TaAu3S3Te [R3m] | PBEsol (remark: without LO-TO splitting) | top zone-centre optical mode 380 cm^-1
Na3WO4Cl [P4/nmm] | r²SCAN | valence-band hole effective mass within the ab plane 44 m0 | hole effective mass along c 7.9 m0
Ga7Cs [R-3m] | HSE06 with spin–orbit coupling | Seebeck coefficient α at room temperature without doping -31 μV/K | Seebeck coefficient α at 600 K without doping -44 μV/K | Seebeck coefficient α at 900 K without doping -48 μV/K
NiTiC [P-62m] | r²SCAN | 450 nm reflectance 47 % | 550 nm reflectance 43 % | 633 nm reflectance 50 % | 650 nm reflectance 51 %
LaScSb [P4/nmm] | r2SCAN+rVV10 | absolute local spin moment on La including SOC 0.21 μ_B | absolute local spin moment on Sc including SOC 0.29 μ_B | total spin moment (SOC included) 0.97 μB per formula unit
K2BaAm2O7 [I4/mmm] | HSE06 | calculated VBM–CBM gap 2.90 eV
AuPt5Fe4 [P4/mmm] | r²SCAN | CIE L* 82 | a* -1 | CIELAB b* 1 | chroma (C*_ab) 2
NpCr2Na3Se6 [C2/m] | r²SCAN | electron effective mass for density of states calculations 2.2 m0 | effective density of states in the conduction band at room temperature 8.4e+19 cm⁻³ | energy separation to the next conduction band of the same spin 0.00 eV | spin splitting between the conduction band edges 0.83 eV | hole effective mass m_h* 3.0 m0 | density of states effective mass of holes 2.8 m0
Ga4AsP3 [P-43m] | r²SCAN (remark: signs depend on the cell's orientation) | second harmonic generation (SHG) coefficient d14 -51.9 pm/V
Cu2RuAl3Co2 [I4mm] | r²SCAN | calculated VBM–CBM gap 0.00 eV
TiNi3-type ThPd3 [P63/mmc] | r²SCAN | worst-axis ρ_0λ 34.3 ×10⁻¹⁶ Ω m²
In3RhMgBa [Pmma], (In_Mg + Mg_In) defect complex, charge: 0 | r²SCAN | formation energy of a close antisite pair 0.33 eV